DFT results

With r²SCAN with HSE06 band edges, we obtain for Y_{Zr} in rhombohedral CaY2ZrO6 (R3, no. 146) (remark: further charges may be stable) a PL FWHM (300 K, electron capture, initial charge 0) of 0.67 eV.
Calculations on V_{Cs} in trigonal CsK2Ho(PO4)2 (P-3m1, no. 164) with r²SCAN with HSE06 band edges (remark: further charges may be stable) yield a PL FWHM (300 K, electron capture, initial charge 0) of 0.84 eV.
Calculations on C_{As} in orthorhombic Ca2MgAs2 (Cmc2_1, no. 36) (site 4a at 0 0.18 0.75) with r²SCAN+rVV10 with HSE06 band edges (remark: further charges may be stable) yield a PL FWHM (300 K, electron capture, initial charge 0) of 0.33 eV.
Calculations on Fe_{i} in cubic diamond (carbon) with DD-RSH-CAM yield a PL FWHM (300 K, electron capture, initial charge +1) of 0.26 eV.
Calculations on N_{O} in monoclinic iodosyl sulfate (C2/c, no. 15) (site 8f at 0.22 0.49 0.14) with r²SCAN+rVV10 with HSE06 band edges yield a PL FWHM (300 K, electron capture, initial charge 0) of 0.60 eV.
Calculations on a vanadium substitutional on Sr in tetragonal BaSr4Au2O8 (I4/mmm, no. 139) with r²SCAN with HSE06 band edges yield an emission linewidth at 300 K for hole capture by the 0 charge state of 0.52 eV.
With r²SCAN with HSE06 band edges, we obtain for V_{Mg} in tetragonal MgBeSe2 (I-42d, no. 122) (remark: further charges may be stable) a PL FWHM (300 K, electron capture, initial charge -1) of 0.41 eV.
Calculations on Sr_{Ge} in zinc-blende GeSi with r²SCAN with HSE06 band edges (remark: further charges may be stable) yield an emission linewidth at 300 K for hole capture by the -1 charge state of 0.22 eV.
With r²SCAN+rVV10 with HSE06 band edges, we obtain for O_{Bi} in monoclinic Ca2BiF (P2_1/c, no. 14) an emission linewidth at 300 K for hole capture by the 0 charge state of 0.35 eV.
With r²SCAN with HSE06 band edges, we obtain for N_{O} in cubic Bi3Ga5O12 (Ia-3d, no. 230) a PL FWHM (300 K, electron capture, initial charge 0) of 0.55 eV.
With r²SCAN with HSE06 band edges, we obtain for Ag_{In} in trigonal Ag2InGaO4 (P-3m1, no. 164) a PL FWHM (300 K, electron capture, initial charge +1) of 0.35 eV.
With r²SCAN+rVV10 with HSE06 band edges, we obtain for N_{S} in monoclinic Pt2SnS6 (C2/m, no. 12) (site 4i at 0.33 0 0.9) an emission linewidth at 300 K for hole capture by the -1 charge state of 0.33 eV.